DFT results

Task: estimate the r²SCAN+rVV10 result for Ga<sub>3</sub>I<sub>2</sub>Br (Cmcm, no. 63).
Answer: energy above hull (E<sub>hull</sub>) 40 meV atom⁻¹, cohesive energy 2.67 eV per atom, calculated density 4.80 g/cm^3 and ΔE<sub>f</sub> with SOC -0.412 eV per atom

Q: What does r2SCAN give for BaSeI (Immm, no. 71)?
A: The lowest optical-branch frequency at the BZ center (negative for an imaginary mode) is 40.44 cm⁻¹, the average lattice thermal conductivity at 300 K is 1.492 W/(m K) and the average lattice thermal conductivity of the isotopically pure crystal at 300 K is 1.494 W/(m K).

Q: What does r2SCAN give for V<sub>13</sub>Cr<sub>3</sub> (Amm2, no. 38)?
A: The 3d-projected electron count per V site in the occupied bands is 4.0, the V 3d-band center vs. E<sub>F</sub> (occupied states) is -1.43 eV, the 3d-projected electron count per Cr site in the occupied bands is 5.2 and the Cr 3d-band center vs. E<sub>F</sub> (occupied states) is -1.80 eV.

Q: What does r²SCAN+U give for CuFeRhO<sub>4</sub> (P4<sub>1</sub>22, no. 91)?
A: The V<sub>zz</sub>(Cu) is -18.2 ×10²¹ V/m², the electric field gradient asymmetry η at the copper nucleus is 0.03, the Cu quadrupolar coupling magnitude is 96.9 MHz, the highest Cu NQR frequency is 48.5 MHz, the V<sub>zz</sub>(Fe) is 2.20 ×10²¹ V/m² and the electric field gradient asymmetry η at the iron nucleus is 0.71.